Calculated properties

Formula & Space group & Case & Theory & Result \\
\hline
tetragonal TaRuW$_{2}$Mo$_{2}$ & I4/mmm & in the unit cell of TaTiW$_{2}$Mo$_{2}$ & r2SCAN+D3(BJ)-ATM & density of states within about 0.4 eV of the Fermi level 0.911 states/eV per atom \\
monoclinic MoPdTe$_{4}$ & P2$_{1}$/c & - & LAK & density of states within about 0.4 eV of the Fermi level 0.581 states/eV per atom \\
trigonal Pt$_{2}$In$_{3}$ & P$\bar{3}$m1 & indium-site zirconium (Zr$_\text{In}$) (6-fold site), 1 of 18 replaced & OFR2 & density of states within about 0.4 eV of the Fermi level 0.288 states/eV per atom \\
trigonal Hf$_{3}$ZrS$_{7}$Te & P3m1 & zirconium-site bismuth (Bi$_\text{Zr}$), 1 of 4 replaced & r2SCAN+D3(BJ) & density of states within about 0.4 eV of the Fermi level 0.127 states/eV per atom \\
orthorhombic Ba$_{4}$Ni & Fdd2 & neutral hydrogen interstitial defect (H$_\text{i}$), 30-atom simulation cell & vdW-DF2 & density of states within about 0.4 eV of the Fermi level 0.973 states/eV per atom \\
germanium-I & - & substitutional lithium (Li$_\text{Ge}$), Li doping level: 3.12% & PBEsol & density of states within about 0.4 eV of the Fermi level 0.203 states/eV per atom \\
orthorhombic RhNi$_{5}$In$_{3}$Sn$_{3}$ & Pmm2 & neutral indium vacancy defect (Vac$_\text{In}$) (next to 3 In and 6 Ni), 24-atom simulation cell & PBEsol & density of states within about 0.4 eV of the Fermi level 0.535 states/eV per atom \\
tetragonal LaYAuZn & P4mm & - & HSE06 & density of states within about 0.4 eV of the Fermi level 0.652 states/eV per atom \\
tetragonal Nb$_{8}$Ru$_{3}$Zn & P4/mmm & - & PBEsol & density of states within about 0.4 eV of the Fermi level 0.832 states/eV per atom; shear modulus (Hill average) 55.99 GPa; Young's modulus (Hill average) 154.5 GPa; elastic constant C11 275.7 GPa; elastic constant C12 229.6 GPa; elastic constant C13 153.3 GPa \\
AgTlTe2 & C2/m & - & HSE06 & density of states within about 0.4 eV of the Fermi level 0.558 states/eV per atom \\
Hf$_{2}$TiSe$_{2}$Te$_{4}$ & - & tellurium-site bismuth (Bi$_\text{Te}$) (next to 3 Hf) in a sheet, 1 of 12 replaced & r2SCAN & density of states within about 0.4 eV of the Fermi level 0.286 states/eV per atom \\
monoclinic Y$_{5}$Sc$_{3}$C$_{2}$N$_{2}$S$_{4}$ & Cm & - & LDA & density of states within about 0.4 eV of the Fermi level 0.248 states/eV per atom \\